Formula	Space group	Method	Hull distance [meV atom⁻¹]	Cohesive energy [eV atom⁻¹]	DOS(EF) [per eV per atom]	Band value of the electronic specific heat coefficient [mJ/(mol K²)]	Crystallographic density Dx [g/cc]	Energy of formation including the spin-orbit interaction [eV atom⁻¹]
La₈Sb₃PTe₄	R3̄m, #166	r²SCAN+rVV10	16	5.24	0.44	16.6	6.27	-1.755
MnPtZn	P6̄2m, #189	DFT (r2SCAN)	29	4.01	0.41	2.91	11.83	-0.537